DFT results

Pb2HfSnO6 (Pmm2); PBE; cell volume V: 143.9 Å³; number of atoms in the cell: 10
KSc3Zr2S6 (R-3m); r2SCAN; cell volume V (hexagonal axes): 696.2 Å³; number of atoms in the cell: 36; volume per atom: 19.34 Å³